## 1L WSSe (Se side down) in contact with Ti (10-10)
r2SCAN+rVV10 results
unrelaxed separation energy per unit area: 1.534 J m-2
interface distance d: 2.138 Å
contact work function: 3.966 eV
vacuum level shift on adding the 2D layer: 0.869 eV

## PdZrHf (P4/nmm, #129)
DFT (PBEsol) results
theoretical density: 10.88 g/cm³
energy relative to the most stable decomposition products: 41 meV per atom
density of states at the Fermi level: 0.72 per eV per atom

## Tc₃Nb₂Zr (P4/mmm, #123)
r2SCAN meta-GGA results
dNN(Nb–Tc): 2.73 Å
dNN(Zr–Tc): 2.84 Å

## Fe₂HgBr₈ (C2/m, #12)
r2SCAN+U+rVV10 results
energy above hull (E_hull): 58 meV per atom
theoretical density: 4.60 g/cm³
ΔHf (incl. SOC): -0.564 eV atom⁻¹